Simulation summary

According to r²SCAN, intermetallic ScMg$_{2}$Pt$_{3}$ (P4/mmm) has a resistivity times mean free path along worst axis of 21.2 ×10⁻¹⁶ Ω m².

At the r²SCAN level, intermetallic ZrPdGa$_{2}$ (Cmcm) shows a resistivity times mean free path along worst axis of 26.8 ×10⁻¹⁶ Ω m².

At the r²SCAN level, YPdPt (Cmcm) shows a resistivity times mean free path along worst axis of 20.3 ×10⁻¹⁶ Ω m².

According to r²SCAN, YScAl (P-62m) has a resistivity times mean free path along worst axis of 117 ×10⁻¹⁶ Ω m² and a spin polarisation of current of 41 %.

At the r²SCAN level, the barium lanthanum boride Ba$_{2}$LaB$_{18}$ (P4/mmm) shows a resistivity times mean free path along worst axis of 81.1 ×10⁻¹⁶ Ω m².

At the r²SCAN level, the yttrium palladium nitride Y$_{3}$PdN (Cmcm) shows a resistivity times mean free path along worst axis of 70.4 ×10⁻¹⁶ Ω m² and a spin polarisation of current of 21 %.

At the r²SCAN level, the barium iron nitride BaFeN$_{3}$ (C2/m) shows a resistivity times mean free path along worst axis of 536 ×10⁻¹⁶ Ω m².

At the r²SCAN level, the yttrium scandium selenide Y$_{4}$ScSe$_{5}$ (I4/m) shows a resistivity times mean free path along worst axis of 12.5 ×10⁻¹⁶ Ω m².